cesium molybdenyl iodate in #33 was studied in r²SCAN, where its index of refraction for a-polarized light equals 1.956, its refractive index for light polarized along the b axis equals 1.892 and its index of refraction for c-polarized light equals 1.982.

Ag2BaGeS2Se2 in #5 was studied in r²SCAN, where its refractive index with the optical electric field at polar angle 50° from the z-axis and azimuthal angle 0° from the x-axis equals 2.434, its refractive index for light polarized along the b axis equals 2.583 and its index of refraction for c-polarized light equals 2.658.